Calculations on Zn2Cd6Se5Te3 (space group P3m1) with r2SCAN yield a volume of the unit cell (16 atoms) of 473.1 Å³. With rMS-RPBEl, we obtain for NaICl2 (space group C2/c) a volume of the conventional unit cell of 591.8 Å³ and a number of atoms in the cell of 16. With PET-MAD-S 1.6 (machine-learned potential), we obtain for Mg4CuSe5 (space group Immm) a cell volume (Z = 2) of 397.6 Å³ and a volume per atom of 19.88 Å³. With r2SCAN, we obtain for Ga7P2Bi2Sb3 (space group R3m) a cell volume V (hexagonal axes, 42 atoms) of 1140 Å³ and a volume per atom of 27.14 Å³. With r²SCAN+rVV10, we obtain for 2H-WTe2 (space group P63/mmc) a conventional cell volume (Z = 2) of 154.4 Å³. Calculations on Ni2Ir2V (space group C2/m) with optB88-vdW yield a conventional cell volume of 128.3 Å³ and a number of formula units Z of 2. With PBEsol, we obtain for ScMgSe2I (space group P2/m) a volume of the conventional unit cell of 135.8 Å³ and a number of formula units Z of 1. With PBEsol, we obtain for SrZn4Al (space group Cmmm) a unit cell volume of 217.6 Å³ and a number of formula units Z of 2. With PBEsol, we obtain for GaIn6Sr2 (space group P-3m1) a unit cell volume of 238.4 Å³ and a number of atoms in the cell of 9. With PET-OMAD-S (machine-learned potential), we obtain for Pt4Rh (space group R-3m) a cell volume V (hexagonal axes, Z = 3) of 220.5 Å³ and a volume per atom of 14.70 Å³. With r²SCAN+U, we obtain for VGd2O5 (space group P2_1/c) a unit cell volume (Z = 4) of 449.9 Å³ and a volume per atom of 14.06 Å³. Calculations on UTl2KCl6 (space group C2/m) with r²SCAN+U yield a volume of the unit cell of 683.4 Å³ and a number of atoms in the cell of 20. With r2SCAN, we obtain for Bi2SnBa2 (space group Cmc2_1) a cell volume V of 811.1 Å³ and a number of atoms in the cell of 20. With HSE06, we obtain for InLaAlSr (space group P4mm) a volume of the unit cell of 122.4 Å³ and a number of formula units Z of 1. Calculations on BiPdLa (space group P4/nmm) with r2SCAN yield a cell volume V of 164.4 Å³ and a number of atoms in the cell of 6. With r2SCAN, we obtain for LiAsTeO6 (space group R3) a unit cell volume (hexagonal axes) of 314.3 Å³, a number of formula units Z of 3 and a volume per atom of 11.64 Å³.